Simulation summary

Task: estimate the DFT (PBEsol) result for ZnBeS2 [P-4m2, no. 115] (-3.6% uniaxial strain along [001]).
Answer: cell length a 3.632 Å, c 4.966 Å, crystallographic density Dx 3.511 g/cm3, mean nearest-neighbour distance 2.163 Å, smallest first-neighbour distance of zinc 2.283 Å and maximum first-shell Zn–neighbour separation r_max 2.283 Å

Task: estimate the r2SCAN meta-GGA result for pyrochlore yttrium dititanate [Fd-3m, no. 227].
Answer: frequency of the highest optical mode at q = 0 neglecting LO–TO splitting 785 1/cm, Raman shift of the strongest line from 120 to 400 cm⁻¹ 307 1/cm, Raman efficiency of the most intense line between 120 and 400 cm⁻¹ 636.1 10⁻⁹ per cm and steradian, combined scattering efficiency of all Raman peaks from 120 to 400 cm⁻¹ (longitudinal optical phonons omitted) 783.7 10⁻⁹ per cm and steradian and area of the most intense Raman band in the 120–400 cm⁻¹ range as a percentage of the full-spectrum area 64 %